DFT results

Ca2MnSbO6 in C2/m, +2.4% shear strain between [001] and [010]
functional: PBEsol+DMFT
remark: not the ground state
largest screened d-shell local moment in the paramagnetic phase: 3.893 μB
largest instantaneous d-shell magnetic moment: 3.972 μB

KHoMo2O8 in Pbcn
functional: DFT-r2SCAN
bulk modulus: 37 GPa